According to r2SCAN, the Ir2AuZn3 (131) surface [#65] (Ir2AuZn3 termination above Ir2AuZn3) has a surface energy per unit area of 1.7 J/m^2.

According to r²SCAN+rVV10, the Bi4InS7 (010) surface [#8] (Bi4InS7 termination above Bi4InS7) has a surface energy per unit area of 0.4 J/m^2.

At the PBEsol level, the Rb2CuCl2Br2 (001) surface [#64] (7.1 Å film) shows a surface energy per unit area of 0.1 J/m^2.

According to r²SCAN+D3(BJ), the Zr4GeC2As (11-20) surface [#187] (5.0 Å film) has a surface energy per unit area of 2.3 J/m^2.

According to r²SCAN+rVV10, the Hg4In5Te (20-3) surface [#12] has a surface energy per unit area of 0.5 J/m^2.

According to r2SCAN, the hexagonal Co2Ge (11-20) surface [#194] (remark: perhaps lowered by a distortion) has a surface energy per unit area of 1.4 J/m^2.

At the MS1 level, the Fe3Si4 (010) surface [#12] (7.2 Å film) (remark: doubtful: it includes the strain energy of another functional's geometry) shows a surface energy per unit area of 1.9 J/m^2.

According to HSE12s, the TiNb2Ru6Al3 (001) surface [#71] (6.5 Å film) (remark: doubtful: it includes the strain energy of another functional's geometry) has a surface energy per unit area of 3.0 J/m^2.

At the r²SCAN+rVV10 level, the (131) surface of Sc2InO [Cmcm] shows a surface energy per unit area of 1.4 J/m^2.

According to r2SCAN, the Li2In3Sn3 (01-12) surface [#164] has a surface energy per unit area of 0.5 J/m^2.

According to r2SCAN, the Sc5Si2Te (101) surface [#140] (a half layer of Sc termination above Sc and Si) has a surface energy per unit area of 1.3 J/m^2.

At the r²SCAN+rVV10 level, the Na3MgTaO5 (-113) surface [#2] shows a surface energy per unit area of 1.0 J/m^2.